{"formula": "BaRuAs", "sg": "P4/nmm", "xc": "WC", "remark": "doubtful: it relaxed to a cell whose proportions differ from the given one's by over 8%", "unit cell volume (6 atoms) [Å³]": 158.7}
{"formula": "Gd₇YGa₈O₂₄", "sg": "Cm, No. 8", "xc": "r²SCAN", "unit cell volume (80 atoms) [Å³]": 895.2}
{"formula": "ScCrF₆", "sg": "Imma, No. 74", "xc": "r2SCAN+U", "unit cell volume [Å³]": 584.0, "number of formula units Z": 4}
{"formula": "TaWCr2P4", "sg": "Amm2", "xc": "optB88-vdW", "volume of the unit cell (16 atoms) [Å³]": 223.9, "volume per atom [Å³]": 14.00}